At the EAM (force field) level, Au5Mo (space group #10) (-1.6% biaxial strain in the (001) plane) shows a strain energy of 1.959 meV/atom and an avg. in-plane stress (+ = tension) of -1.206 GPa.

According to PET-MAD-S 1.6 (machine-learned potential), ferroelectric LiO3Ta (space group #161) (+1.6% biaxial strain in the (10-10) plane, other dimensions held) has a strain energy of 5.242 meV/atom and an avg. in-plane stress (+ = tension) of 4.829 GPa.

At the SevenNet-l3i5+D3(BJ) (machine-learned potential) level, HfZrPdS6 (space group P1) (-1% biaxial strain in the (010) plane) shows a strain energy of 1.867 meV/atom and an avg. in-plane stress (+ = tension) of -1.507 GPa.

At the MACE-MPA-0+D3(BJ) (machine-learned potential) level, BaHfSb2O8 (space group C2/m) (+1.5% biaxial strain in the (001) plane, other dimensions held) shows a strain energy of 3.082 meV/atom and an avg. in-plane stress (+ = tension) of 1.833 GPa.

At the vdW-DF-C09 level, Al2SeTe3Zn (space group #1) (-0.75% uniaxial strain along [001]) shows a strain energy of 0.253 meV/atom and an axial stress under uniaxial loading (tensile positive) of -0.383 GPa.

At the DFT (PBEsol) level, Co2ILiO6 (space group #146) (+0.75% biaxial strain in the (10-10) plane) shows a strain energy of 0.621 meV/atom and an avg. in-plane stress (+ = tension) of 1.663 GPa.

At the DFT (PBEsol) level, NiAs-type BaO (space group #194) (-1% biaxial strain in the (10-10) plane) shows a strain energy of 1.846 meV/atom and an avg. in-plane stress (+ = tension) of -1.360 GPa.

At the MACE-MPA-0 (machine-learned potential) level, rock-salt CdS (space group Fm-3m) (+0.5% biaxial strain in the (110) plane) shows a strain energy of 0.375 meV/atom and an avg. in-plane stress (+ = tension) of 0.575 GPa.

At the rev-vdW-DF2 level, Mo2S7TeW2 (space group #156) (+1.6% uniaxial strain along [11-20], other dimensions held) shows a strain energy of 3.073 meV/atom and an axial stress under uniaxial loading (tensile positive) of 3.278 GPa.

At the PET-MAD-S 1.6 (machine-learned potential) level, Ba2LaNbO6 (space group #12) (-1% uniaxial strain along [100]) shows a strain energy of 0.739 meV/atom and an axial stress under uniaxial loading (tensile positive) of -1.471 GPa.

At the DFT (PBEsol) level, In6O8TaV (space group #25) (-0.8% biaxial strain in the (001) plane) shows a strain energy of 0.499 meV/atom and an avg. in-plane stress (+ = tension) of -0.480 GPa.

According to SevenNet-0 (machine-learned potential), Sr6Ag3AlSn2 (space group C2) (+1% uniaxial strain along [001]) has a strain energy of 0.330 meV/atom and an axial stress under uniaxial loading (tensile positive) of 0.307 GPa.

At the DFT-LDA level, RbLi3S2 (space group C2/m) (+1.5% biaxial strain in the (100) plane) shows a strain energy of 1.544 meV/atom and an avg. in-plane stress (+ = tension) of 0.817 GPa.

At the PET-OMat-S+D3(BJ) (machine-learned potential) level, 2H-Se2W (+2.25% biaxial strain in the (0001) plane) shows a strain energy of 13.49 meV/atom and an avg. in-plane stress (+ = tension) of 4.666 GPa.

At the r2SCAN meta-GGA level, Cd4S2SeTe (space group #38) (+1.6% biaxial strain in the (100) plane) shows a strain energy of 3.266 meV/atom and an avg. in-plane stress (+ = tension) of 1.284 GPa.

According to r2SCAN meta-GGA, AsGa3PSb (space group #156) (+2% uniaxial strain along [0001], other dimensions held) has a strain energy of 4.093 meV/atom and an axial stress under uniaxial loading (tensile positive) of 2.794 GPa.